Task: estimate the DFT-PBEsol result for BeCu2SnTe4 (I-4) (ε_[100] = -2.4%, uniaxial).
Answer: lowest zone-center optical phonon frequency (negative if imaginary) 54.83 cm^-1

Q: What does DFT-PBEsol give for ordered Hg0.5Zn0.5Se0.5S0.5 (Cc) (ε_[010] = -1.2%, uniaxial)?
A: The E_strain is 0.677 meV atom⁻¹ and the uniaxial tensile stress (negative in compression) is -0.763 GPa.